Simulation summary

Task: estimate the r2SCAN+rVV10 result for C10H14Cl6Ga2S2 in C2/c.
Answer: V_zz(Ga) 3.53 ×10²¹ V/m², gallium electric field gradient (EFG) asymmetry parameter 0.40, magnitude of C_Q(Ga) 14.6 MHz, highest NQR transition frequency for Ga 7.49 MHz, V_zz(S) -17.2 ×10²¹ V/m² and sulfur electric field gradient (EFG) asymmetry parameter 0.66

Task: estimate the DFT (r2SCAN) result for orthorhombic Mg3Pd2Ga9 in Immm, #71.
Answer: V_zz(Pd) 1.86 ×10²¹ V/m², palladium electric field gradient (EFG) asymmetry parameter 0.23, magnitude of C_Q(Pd) 29.6 MHz and highest NQR transition frequency for Pd 8.80 MHz

Task: estimate the r2SCAN+U result for cubic Ra2CdNpO6 in Fm-3m, #225.
Answer: V_zz(Ra) -0.007 ×10²¹ V/m², radium electric field gradient (EFG) asymmetry parameter 0.00, V_zz(Cd) 0.033 ×10²¹ V/m², cadmium electric field gradient (EFG) asymmetry parameter 0.00, V_zz(O) 3.96 ×10²¹ V/m² and oxygen electric field gradient (EFG) asymmetry parameter 0.00

Task: estimate the DFT (r2SCAN) result for monoclinic La8Ag2Al in C2/m, #12.
Answer: V_zz(Ag) 2.64 ×10²¹ V/m², silver electric field gradient (EFG) asymmetry parameter 0.18, V_zz(Al) -0.97 ×10²¹ V/m², aluminum electric field gradient (EFG) asymmetry parameter 0.43, magnitude of C_Q(Al) 3.43 MHz and highest NQR transition frequency for Al 0.996 MHz